Simulation summary

Formula  Symmetry  Theory  Theoretical smallest same-k valence-to-conduction gap with SOC [eV]
monoclinic Na2PbCeBr8  #10  r2SCAN+rVV10  0.22
triclinic C38H30Ge2O2Pt  #2  r2SCAN+rVV10  1.72
monoclinic Rb3HTe2O8  #12  DFT (r2SCAN)  3.36
KTl5Cl6  C2/m  r2SCAN+rVV10  2.75